First-principles data

Crystal, Space group, System, expt., Functional, Remark, Formation energy per atom [eV/atom]
LaY2Si2Te, Pmmn, -, -, r²SCAN, -, -1.09
Ti3VC2N2, R-3m, -, -, MS-B86bl, doubtful: it includes the strain energy of another functional's geometry, -1.10
Ca4Pt3Bi8, P-4m2, -, -, r2SCAN+rVV10, -, -0.59
Na2CdNiF6, P21/c, -, -, r2SCAN+U, -, -2.63
YAgZrS4, Imma, -, -, WC, doubtful: it includes the strain energy of another functional's geometry, -1.48
NbCoNiAl, F-43m, -, -, GGA-PBEsol, -, -0.41
Cu2CdGeTe4, P1, -, -, r²SCAN, -, -0.17
Li5Ba4B30, P4/m, -, -, GGA-PBEsol, -, -0.35
V4Co4Si3Ge, P-43m, -, -, GGA-PBEsol, -, -0.57
VOs, Pm-3m, -, -, r²SCAN, -, -0.32
AlInAsSb, R3m, -, -, HSE, doubtful: it includes the strain energy of another functional's geometry, -0.35
Yb3Re2O10, C2/m, -, -, r²SCAN, -, -2.58
Cs2CAs2, C2/m, -, -, DFT-LDA, doubtful: it includes the strain energy of another functional's geometry, 0.09
TaPtAl, I4mm, -, -, r²SCAN, -, -0.73
HfZrTi6Ge4, Amm2, -, -, PET-OMat-S (machine-learned potential), -, -0.64
SrMn3HfN5, Cmcm, -, -, r²SCAN, -, -0.96
HgBeO2, Cccm, -, -, r2SCAN+rVV10, -, -1.51
ScMnC2, P63/mmc, -, -, r²SCAN, -, -0.38
NiCo6Ag, P4/mmm, -, -, MACE-MPA-0 (machine-learned potential), -, 0.20
Ta3Mo5, Immm, -, -, r²SCAN, -, -0.19
TbMo2Fe10, Immm, -, -, GGA-PBEsol, -, 0.01
TaFeSb, P63mc, -, -, GGA-PBEsol, -, -0.11
Cd5MgSe4Te2, P3m1, -, -, r²SCAN, -, -0.79
TlBi2GaO6, R3, -, -, r²SCAN, -, -1.30
Co3Ru, P63/mmc, -, -, r²SCAN, -, 0.17
Bi2ZnO5, Pbca, -, -, r²SCAN, -, -1.20
alpha-nitrate of potash, -, -, "formation enthalpy -1.025 eV/atom (niter, 298 K)", PBE+D3, -, -1.08
Sr4MgV3O12, I4/mmm, -, -, r2SCAN+U, -, -2.95
Pb2FeMoO6, Fm-3m, -, -, WC, doubtful: it includes the strain energy of another functional's geometry, -1.51
Fe2Ir9Zn, P4/mmm, -, -, r²SCAN, -, -0.05
SrCaMg2Cu4, P4/mmm, 1 + 1 superlattice, -, DFT-LDA, doubtful: it includes the strain energy of another functional's geometry, 0.10
Ni2Pd4Ge3, Amm2, -, -, MACE-MPA-0 (machine-learned potential), -, -0.39